First-principles data

[r2SCAN+U] O4SnV (Cmmm) (remark: without scattering by spins): r2SCAN+U phonon thermal conductivity in the a direction at room temperature from Boltzmann transport theory = 22.43 W/(m K), lattice thermal conductivity along the b axis at room temperature (BTE, r2SCAN+U) = 16.27 W/(m K), c-axis lattice thermal conductivity at room temperature from the Boltzmann transport equation with r2SCAN+U = 28.22 W/(m K), lattice thermal conductivity along the most conductive direction at room temperature (BTE, r2SCAN+U) = 28.22 W/(m K), average κ_L at room temperature without isotope scattering (r2SCAN+U, phonon BTE) = 22.71 W/(m K)